Compound, Symmetry, Functional, Result
Pt3NiMo2, "Cm, No. 8", r2SCAN, density 16.03 g/cm³; cohesive energy 5.79 eV/atom; states at Fermi level 0.647 per eV per atom
BeAg2SiSe4, "I-4, No. 82", r2SCAN, bulk modulus 62 GPa
IrBiCl6, "C2, No. 5", r2SCAN+rVV10 shifted to the HSE06 gap, refractive index at 589 nm (perpendicular to the ab plane) 2.08; refractive index at 589 nm (along b) 2.19; refractive index at 589 nm (along a) 2.20
Li4Co3MnP4O16, "Pm, No. 6", r2SCAN+U, calculated band gap 2.92 eV